Calculated properties

CaInGa2 (space group Cmcm) by r²SCAN+rVV10 => cell volume 351.9 Å³, number of atoms in the cell 16, volume per atom 21.99 Å³
Mg4FeIn (space group Cmcm) by PBE => cell volume 498.5 Å³, number of formula units Z 4, volume per atom 20.77 Å³
YInS3 (space group Cmc21) by HSE06+D3 => volume of the conventional unit cell 496.0 Å³, number of atoms in the cell 20
BiSbSeTe2 (space group Pm) by PET-OMAD-S+D3(BJ) (machine-learned potential) => unit cell volume 290.1 Å³, number of formula units Z 2